Simulation summary

Pb3Se2S in Pmmn by r²SCAN+rVV10 -> unit cell volume (Z = 2) 336.4 Å³